Computed values

Calculations on Zn2Rh3Zr (P-3m1) with DFT-PBEsol yield a volume of the conventional unit cell of 173.2 Å³ and a number of atoms in the cell of 12.
With PET-OMAD-S (machine-learned potential), we obtain for Mg2BaO3 (Immm) a volume of the conventional unit cell (12 atoms) of 158.3 Å³ and a volume per atom of 13.19 Å³.
With N12, we obtain for Ga2AlIn3P3Sb3 (P31c) a volume of the conventional unit cell (24 atoms) of 639.8 Å³.
Calculations on LuY3S4Te2 (C2) with DFT-PBEsol (remark: doubtful: it relaxed to a cell whose proportions differ from the given one's by over 8%) yield a volume of the conventional unit cell (Z = 2) of 573.2 Å³.
Calculations on Ag2SiS3 (Cmc2_1) with DFT (r2SCAN) yield a volume of the conventional unit cell (Z = 4) of 511.4 Å³ and a volume per atom of 21.31 Å³.
With DFT-PBEsol, we obtain for HgBa (R-3m) a volume of the conventional unit cell (hexagonal axes, Z = 3) of 205.1 Å³.
With BLYP, we obtain for Sn3SSeTe (Imm2) a volume of the conventional unit cell of 390.2 Å³, a number of formula units Z of 2 and a volume per atom of 32.52 Å³.
With DFT (r2SCAN), we obtain for Ca2NaKH6 (Pmc2_1) a volume of the conventional unit cell of 324.6 Å³, a number of formula units Z of 2 and a volume per atom of 16.23 Å³.
With vdW-DF2, we obtain for Sn2Be2P3As (C2) a volume of the conventional unit cell of 353.4 Å³, a number of formula units Z of 2 and a volume per atom of 22.09 Å³.
Calculations on Ag2Zn2Sn (P4/mbm) with DFT (r2SCAN) yield a volume of the conventional unit cell (10 atoms) of 182.1 Å³.
Calculations on IrFe5 (Amm2) with PET-OMat-S (machine-learned potential) yield a volume of the conventional unit cell of 135.2 Å³ and a number of atoms in the cell of 12.
Calculations on Au3Rb4Cl (Im-3m) with DFT (r2SCAN) yield a volume of the conventional unit cell of 545.1 Å³ and a number of atoms in the cell of 16.
Calculations on ordered PbTe0.5S0.5 (Pmmm) with DFT (LDA) yield a volume of the conventional unit cell (12 atoms) of 339.2 Å³.
With DFT-PBEsol, we obtain for cubic BAs a volume of the conventional unit cell (8 atoms) of 109.1 Å³.
With DFT (r2SCAN), we obtain for Bi2Ga4NiPa2 (I4/mmm) a volume of the conventional unit cell of 402.7 Å³ and a number of atoms in the cell of 18.
Calculations on NbHfC2 (P-3m1) with MACE-MPA-0 (machine-learned potential) yield a volume of the conventional unit cell of 50.13 Å³ and a number of formula units Z of 1.
Calculations on NiPt2Fe (P4/mmm) with DFT-PBEsol yield a volume of the conventional unit cell (4 atoms) of 52.70 Å³ and a volume per atom of 13.17 Å³.
Calculations on NbMoN2 (P3m1) with DFT-PBE yield a volume of the conventional unit cell (Z = 2) of 83.98 Å³ and a volume per atom of 10.50 Å³.
Calculations on Ge2MoO6 (I4_1md) with r2SCAN+U yield a volume of the conventional unit cell of 725.8 Å³ and a number of atoms in the cell of 72.
With r2SCAN+SOC, we obtain for ZrTa2N (P4/nmm) a volume of the conventional unit cell (Z = 2) of 123.1 Å³ and a volume per atom of 15.38 Å³.
Calculations on CoNb2O6 (Pbcn) with r2SCANh yield a volume of the conventional unit cell of 405.4 Å³ and a number of formula units Z of 4.
With DFT (r2SCAN), we obtain for In2Li4Ca3 (C2/m) a volume of the conventional unit cell (18 atoms) of 442.4 Å³ and a volume per atom of 24.58 Å³.
With r2SCAN+rVV10, we obtain for Tl3AgU2Te6 (C2/m) a volume of the conventional unit cell (Z = 2) of 807.4 Å³.
Calculations on cubic AlSb with DFT (LDA) yield a volume of the conventional unit cell of 230.3 Å³ and a number of atoms in the cell of 8.
Calculations on Al2InSb3 (P3m1) with PBEsol+D3 yield a volume of the conventional unit cell (Z = 1) of 185.1 Å³.
With DFT-PBEsol, we obtain for CoIr2Ni3GeSi5 (Pmm2) a volume of the conventional unit cell (12 atoms) of 147.1 Å³ and a volume per atom of 12.26 Å³.
With hybrid DFT (HSE06), we obtain for TiZrPb2O6 (P4mm) a volume of the conventional unit cell of 138.0 Å³, a number of atoms in the cell of 10 and a volume per atom of 13.80 Å³.
Calculations on Rh2Cu7 (P-31m) with hybrid DFT (HSE06) yield a volume of the conventional unit cell (Z = 1) of 111.3 Å³.
With DFT (r2SCAN), we obtain for In2Pd4GdMg (R-3m) a volume of the conventional unit cell (hexagonal axes, Z = 3) of 436.3 Å³ and a volume per atom of 18.18 Å³.
Calculations on HfO2 (Pbca) with revPBE yield a volume of the conventional unit cell (Z = 8) of 288.3 Å³.
With r2SCAN+rVV10, we obtain for TiBa2Te4 (P2_1/m) a volume of the conventional unit cell of 527.2 Å³, a number of atoms in the cell of 14 and a volume per atom of 37.66 Å³.
With r2SCAN+rVV10, we obtain for MgAl2Se4 (I-4) a volume of the conventional unit cell of 351.7 Å³, a number of formula units Z of 2 and a volume per atom of 25.12 Å³.